Calculated properties

compound, symmetry, functional, result
Cr3Mn3B4, "Amm2, no. 38", r2SCAN, n(Cr 3d) per atom summed over filled states 5.2; occupied Cr 3d band center relative to the Fermi level -2.72 eV; n(Mn 3d) per atom summed over filled states 5.7; occupied Mn 3d band center relative to the Fermi level -2.67 eV; n(B 2p) per atom summed over filled states 2.6; occupied B 2p band center relative to the Fermi level -4.71 eV
Li4CuV5O15Cl, "P4, no. 75", r²SCAN+U, n(Cl 3p) per atom summed over filled states 5.7; Cl 3p-band center vs. VBM (occupied states) -2.06 eV
Rb5OIBr2, "Immm, no. 71", r²SCAN+rVV10, n(Rb 4p) per atom summed over filled states 6.0; Rb 4p-band center vs. VBM (occupied states) -11.95 eV; n(O 2p) per atom summed over filled states 5.4; O 2p-band center vs. VBM (occupied states) -0.66 eV; n(I 5p) per atom summed over filled states 5.7; I 5p-band center vs. VBM (occupied states) -3.71 eV
Nb2VRu, "P4/mmm, no. 123", r2SCAN, n(Nb 4d) per atom summed over filled states 4.2; occupied Nb 4d band center relative to the Fermi level -2.47 eV; n(V 3d) per atom summed over filled states 3.9; occupied V 3d band center relative to the Fermi level -1.37 eV; n(Ru 4d) per atom summed over filled states 7.2; occupied Ru 4d band center relative to the Fermi level -3.23 eV
Rb2LaCeO4, P2/m, r²SCAN+U, n(Ce 5d) per atom summed over filled states 1.2; Ce 5d-band center vs. VBM (occupied states) -4.18 eV; n(Ce 4f) per atom summed over filled states 1.2; Ce 4f-band center vs. VBM (occupied states) -0.41 eV; n(O 2p) per atom summed over filled states 4.9; O 2p-band center vs. VBM (occupied states) -3.71 eV
Mo2Fe5AlB2, "P4/mbm, no. 127", r2SCAN, n(B 2p) per atom summed over filled states 2.7; occupied B 2p band center relative to the Fermi level -4.53 eV
Na2In2B2P4O16(OH)2, "P2_1/c, no. 14", r2SCAN, n(B 2p) per atom summed over filled states 1.1; B 2p-band center vs. VBM (occupied states) -6.29 eV; n(P 3p) per atom summed over filled states 1.1; P 3p-band center vs. VBM (occupied states) -4.96 eV; n(O 2p) per atom summed over filled states 5.0; O 2p-band center vs. VBM (occupied states) -2.71 eV
Li(XeF2)3(AsF6), "P2_1, no. 4", r²SCAN+rVV10, n(F 2p) per atom summed over filled states 5.5; F 2p-band center vs. VBM (occupied states) -2.32 eV
K2NaScBr6, P21/c, r²SCAN+rVV10, n(K 3p) per atom summed over filled states 6.0; K 3p-band center vs. VBM (occupied states) -11.59 eV; n(Sc 3d) per atom summed over filled states 1.5; n(Br 4p) per atom summed over filled states 5.6; Br 4p-band center vs. VBM (occupied states) -1.04 eV
RaCeMn2O5, "P4/mmm, no. 123", r²SCAN+U, n(Ce 5d) per atom summed over filled states 1.3; occupied Ce 5d band center relative to the Fermi level -4.84 eV; n(Ce 4f) per atom summed over filled states 1.0; occupied Ce 4f band center relative to the Fermi level -1.10 eV; n(Mn 3d) per atom summed over filled states 5.1; occupied Mn 3d band center relative to the Fermi level -4.01 eV
BaCo2Ge2, "I4/mmm, no. 139", r2SCAN, n(Ge 4p) per atom summed over filled states 3.4; occupied Ge 4p band center relative to the Fermi level -2.78 eV
TiPdAgAl, F-43m, r2SCAN, n(Al 3p) per atom summed over filled states 2.7; occupied Al 3p band center relative to the Fermi level -3.18 eV
SrNiPdSn2, "I-4m2, no. 119", r2SCAN, n(Ni 3d) per atom summed over filled states 9.0; occupied Ni 3d band center relative to the Fermi level -1.53 eV; n(Pd 4d) per atom summed over filled states 9.4; occupied Pd 4d band center relative to the Fermi level -3.39 eV; n(Sn 5s) per atom summed over filled states 1.5; occupied Sn 5s band center relative to the Fermi level -7.61 eV
MgHfAuZn, "F-43m, no. 216", r2SCAN, n(Hf 5d) per atom summed over filled states 3.7; occupied Hf 5d band center relative to the Fermi level -2.69 eV; n(Au 5d) per atom summed over filled states 9.6; occupied Au 5d band center relative to the Fermi level -5.71 eV; n(Zn 3d) per atom summed over filled states 9.9; occupied Zn 3d band center relative to the Fermi level -7.81 eV
K4PbNp3O12, Im-3m, r²SCAN+U, n(Np 6d) per atom summed over filled states 1.7; Np 6d-band center vs. VBM (occupied states) -3.51 eV; n(Np 5f) per atom summed over filled states 3.6; Np 5f-band center vs. VBM (occupied states) -1.82 eV; n(O 2p) per atom summed over filled states 4.6; O 2p-band center vs. VBM (occupied states) -2.51 eV
BaPF, "Cmcm, no. 63", r2SCAN, n(Ba 5p) per atom summed over filled states 5.9; occupied Ba 5p band center relative to the Fermi level -13.01 eV; n(P 3p) per atom summed over filled states 3.8; occupied P 3p band center relative to the Fermi level -2.77 eV; n(F 2p) per atom summed over filled states 5.7; occupied F 2p band center relative to the Fermi level -5.54 eV
MoNiRu2, "P4/mmm, no. 123", r2SCAN, n(Mo 4d) per atom summed over filled states 5.1; occupied Mo 4d band center relative to the Fermi level -3.53 eV; n(Ni 3d) per atom summed over filled states 8.7; occupied Ni 3d band center relative to the Fermi level -2.40 eV; n(Ru 4d) per atom summed over filled states 7.2; occupied Ru 4d band center relative to the Fermi level -3.21 eV
NbTe3O9, "Cc, no. 9", r2SCAN, n(O 2p) per atom summed over filled states 4.9; O 2p-band center vs. VBM (occupied states) -3.39 eV
Y4As3P, Cmmm, r2SCAN, n(Y 4d) per atom summed over filled states 1.9; n(As 4s) per atom summed over filled states 1.5; occupied As 4s band center relative to the Fermi level -10.33 eV; n(As 4p) per atom summed over filled states 4.0; occupied As 4p band center relative to the Fermi level -2.23 eV; n(P 3p) per atom summed over filled states 4.0
Ba4LaPu3O12, "C2/m, no. 12", r²SCAN+U, n(Ba 5p) per atom summed over filled states 5.9; Ba 5p-band center vs. VBM (occupied states) -12.13 eV; n(La 5d) per atom summed over filled states 1.3; La 5d-band center vs. VBM (occupied states) -3.21 eV; n(La 4f) per atom summed over filled states 0.3; La 4f-band center vs. VBM (occupied states) -2.23 eV
Y2ZnGa3, Pmm2, r2SCAN, n(Y 4d) per atom summed over filled states 2.2; occupied Y 4d band center relative to the Fermi level -2.12 eV; n(Zn 3d) per atom summed over filled states 9.9; occupied Zn 3d band center relative to the Fermi level -7.53 eV; n(Ga 4s) per atom summed over filled states 1.1; occupied Ga 4s band center relative to the Fermi level -6.99 eV
C12H11ClN4O, "P-1, no. 2", r²SCAN+rVV10, n(C 2p) per atom summed over filled states 2.6; C 2p-band center vs. VBM (occupied states) -5.25 eV; n(H 1s) per atom summed over filled states 0.6; H 1s-band center vs. VBM (occupied states) -5.93 eV; n(O 2p) per atom summed over filled states 4.6; O 2p-band center vs. VBM (occupied states) -3.50 eV
CaRuAs2, P4/nmm, r2SCAN, n(Ru 4d) per atom summed over filled states 7.6; occupied Ru 4d band center relative to the Fermi level -2.49 eV; n(As 4s) per atom summed over filled states 1.7; occupied As 4s band center relative to the Fermi level -10.99 eV; n(As 4p) per atom summed over filled states 3.7; occupied As 4p band center relative to the Fermi level -3.21 eV
MnF2·2H2O, "C2/m, no. 12", r²SCAN+U+rVV10, n(Mn 3d) per atom summed over filled states 5.1; Mn 3d-band center vs. VBM (occupied states) -1.80 eV; n(O 2p) per atom summed over filled states 5.1; O 2p-band center vs. VBM (occupied states) -4.99 eV; n(H 1s) per atom summed over filled states 0.3; H 1s-band center vs. VBM (occupied states) -8.10 eV
Ti3ZnGa2, "P4/mmm, no. 123", r2SCAN, n(Ga 4p) per atom summed over filled states 2.5; occupied Ga 4p band center relative to the Fermi level -3.34 eV
C6H8CaN2O8S2, P-1, r²SCAN+rVV10, n(C 2p) per atom summed over filled states 2.2; C 2p-band center vs. VBM (occupied states) -5.34 eV; n(O 2p) per atom summed over filled states 4.9; O 2p-band center vs. VBM (occupied states) -3.42 eV; n(N 2p) per atom summed over filled states 3.5; N 2p-band center vs. VBM (occupied states) -3.79 eV
C10H11BrClNO3, P21, r²SCAN+rVV10, n(N 2p) per atom summed over filled states 3.6; N 2p-band center vs. VBM (occupied states) -3.90 eV; n(Br 4p) per atom summed over filled states 5.0; Br 4p-band center vs. VBM (occupied states) -1.94 eV; n(Cl 3p) per atom summed over filled states 5.1; Cl 3p-band center vs. VBM (occupied states) -2.97 eV
Ag2ZnSbS4, "I-4, no. 82", r2SCAN, n(Ag 4d) per atom summed over filled states 9.8; occupied Ag 4d band center relative to the Fermi level -3.73 eV; n(Zn 3d) per atom summed over filled states 10; occupied Zn 3d band center relative to the Fermi level -7.31 eV; n(Sb 5s) per atom summed over filled states 1.7; occupied Sb 5s band center relative to the Fermi level -9.75 eV
Cs3Cd2Br3Cl4, "Immm, no. 71", r²SCAN+rVV10, n(Cl 3p) per atom summed over filled states 5.7; Cl 3p-band center vs. VBM (occupied states) -1.37 eV
Rb2Mo2O5(C2O4)2·2H2O, "P2_1/c, no. 14", r²SCAN+U+rVV10, n(Rb 4p) per atom summed over filled states 6.0; Rb 4p-band center vs. VBM (occupied states) -7.91 eV; n(Mo 4d) per atom summed over filled states 3.4; Mo 4d-band center vs. VBM (occupied states) -3.93 eV; n(H 1s) per atom summed over filled states 0.4; H 1s-band center vs. VBM (occupied states) -7.13 eV
KUTiTe5, "Pmma, no. 51", r²SCAN+rVV10, n(K 3p) per atom summed over filled states 6.0; occupied K 3p band center relative to the Fermi level -14.67 eV; n(U 6d) per atom summed over filled states 2.6; n(U 5f) per atom summed over filled states 3.0; occupied U 5f band center relative to the Fermi level -0.73 eV; n(Ti 3d) per atom summed over filled states 2.8
BaAg2SnSe3S, "P1, no. 1", r²SCAN+rVV10, n(Ag 4d) per atom summed over filled states 9.8; Ag 4d-band center vs. VBM (occupied states) -4.31 eV; n(Ba 5p) per atom summed over filled states 6.0; Ba 5p-band center vs. VBM (occupied states) -13.73 eV; n(Sn 5s) per atom summed over filled states 1.2; Sn 5s-band center vs. VBM (occupied states) -9.32 eV